DFT results

tetragonal Rb2ZrClBr5 in I4mm, No. 107 / optB88-vdW / formation energy: -2.03 eV/atom
KSrNb2O6 in P4/mmm / r2SCAN / formation energy: -2.98 eV/atom
orthorhombic V5Si in Cmmm, No. 65 / optB88-vdW (remark: doubtful: it includes the strain energy of another functional's geometry) / formation energy: -0.21 eV/atom
triclinic C22H26Br2CuN2O4 in P-1, No. 2 / r2SCAN+rVV10 / formation energy: -0.15 eV/atom
Ag3Cu2PuO6 in C2/m / r2SCAN+U / formation energy: -1.21 eV/atom
tetragonal TaRh in P4/nmm, No. 129 / r2SCAN / formation energy: -0.45 eV/atom
IrF4 in Fdd2 / r2SCAN / formation energy: -1.58 eV/atom
tetragonal Fe2CoPd in I4/mmm, No. 139 / PBEsol / formation energy: 0.05 eV/atom